r²SCAN+rVV10 predicts that Ac2O10Ti3Tl2 (space group I4/mmm) has an electrons per atom (filled shells, Ac 5f) of 0.4, a band centre from the valence band top (filled shells, Ac 5f) of -2.71 eV, an electrons per atom (filled shells, Ti 3d) of 2.0, a band centre from the valence band top (filled shells, Ti 3d) of -3.48 eV, an electrons per atom (filled shells, O 2p) of 4.8 and a band centre from the valence band top (filled shells, O 2p) of -2.56 eV.